crystal & symmetry & case & method & remark & result \\
\hline
C$_{5}$H$_{11}$KO$_{8}$S & P2$_{1}$ & - & r²SCAN+rVV10 & - & nearest neighbours (H–O) 0.97 Å; nearest neighbours (H–C) 1.09 Å; nearest neighbours (O–S) 1.46 Å; nearest neighbours (K–O) 2.73 Å \\
Sr2SnO4 & P42/ncm & holes & r²SCAN with spin–orbit coupling & The holes are so heavy that they may hop rather than move in bands, which the calculation assumes & Seebeck coefficient at 600 K (doping 1e+18 per cm³) 818 μV/K; Seebeck coefficient at 600 K (doping 1e+19 per cm³) 620 μV/K; Seebeck coefficient at 600 K (doping 1e+20 per cm³) 422 μV/K; Seebeck coefficient at 600 K (doping 1e+21 per cm³) 227 μV/K \\
Cs$_{4}$Pt$_{3}$Hg$_{10}$ (001) surface & I4/mmm & - & r²SCAN & - & work function 2.42 eV \\
Tm$_{2}$NiSn$_{6}$ & Cmmm & - & r²SCAN & - & highest phonon energy 25 meV \\
Ca$_{2}$ZnSb$_{2}$ & Ibam & at 600 K & r²SCAN+rVV10 & - & frequency below which heat is carried in 100 nm grains (50%) 39 cm-1; frequency below which heat is carried in 100 nm grains (90%) 120 cm-1 \\
SrAl$_{2}$O$_{4}$ & Pnma & - & HSE & without LO-TO splitting & highest zone-center phonon frequency 781 cm⁻¹ \\
hexagonal Pr (0001)/hexagonal Cr$_{2}$AlC (0001) interface & - & - & r²SCAN+rVV10 & - & work of separation 3.16 J/m²; shortest distance across 2.65 Å; contact potential -1.36 eV \\
La$_{2}$Pt$_{8}$B & Amm2 & - & r²SCAN & - & resistivity times mean free path along worst axis 41.6 ×10⁻¹⁶ Ω m² \\